First-principles data

Q: What does DFT-r2SCAN give for Au3Cd5 (I4/mcm)?
A: The mean atoms-in-molecules (AIM) basin volume for Au is 22.9 Å^3 and the mean atoms-in-molecules (AIM) basin volume for Cd is 17.9 Å^3.

Q: What does DFT-r2SCAN give for ordered Hg0.25Zn0.75O (Pmn21, #31)?
A: The mean atoms-in-molecules (AIM) basin volume for Hg is 20.3 Å^3, the mean atoms-in-molecules (AIM) basin volume for Zn is 10.6 Å^3 and the mean atoms-in-molecules (AIM) basin volume for O is 13.1 Å^3.

Q: What does DFT-r2SCAN give for HfFe4Ga (F-43m, #216)?
A: The mean atoms-in-molecules (AIM) basin volume for Hf is 13.6 Å^3, the mean atoms-in-molecules (AIM) basin volume for Fe is 13.1 Å^3 and the mean atoms-in-molecules (AIM) basin volume for Ga is 15.2 Å^3.

Task: estimate the DFT-r2SCAN result for AuScS2 (C2/c, #15).
Answer: mean atoms-in-molecules (AIM) basin volume for Au 26.4 Å^3, mean atoms-in-molecules (AIM) basin volume for Sc 10.1 Å^3 and mean atoms-in-molecules (AIM) basin volume for S 25.3 Å^3

Q: What does r2SCAN+rVV10 give for N2H3I3 (P21/m, #11)?
A: The mean atoms-in-molecules (AIM) basin volume for N is 14.0 Å^3, the mean atoms-in-molecules (AIM) basin volume for H is 4.2 Å^3 and the mean atoms-in-molecules (AIM) basin volume for I is 40.6 Å^3.

Q: What does r2SCAN+U give for K2PuBr5 (Pnma, #62)?
A: The mean atoms-in-molecules (AIM) basin volume for K is 21.8 Å^3, the mean atoms-in-molecules (AIM) basin volume for Pu is 21.4 Å^3 and the mean atoms-in-molecules (AIM) basin volume for Br is 39.0 Å^3.

Q: What does DFT-r2SCAN give for Y2PtAu3 (Pmm2, #25)?
A: The mean atoms-in-molecules (AIM) basin volume for Y is 15.2 Å^3, the mean atoms-in-molecules (AIM) basin volume for Pt is 24.6 Å^3 and the mean atoms-in-molecules (AIM) basin volume for Au is 24.6 Å^3.

Task: estimate the DFT-r2SCAN result for Mg2Ir5PtB2 (P4/mbm, #127).
Answer: mean atoms-in-molecules (AIM) basin volume for Mg 5.3 Å^3, mean atoms-in-molecules (AIM) basin volume for Ir 19.0 Å^3, mean atoms-in-molecules (AIM) basin volume for Pt 16.1 Å^3 and mean atoms-in-molecules (AIM) basin volume for B 6.2 Å^3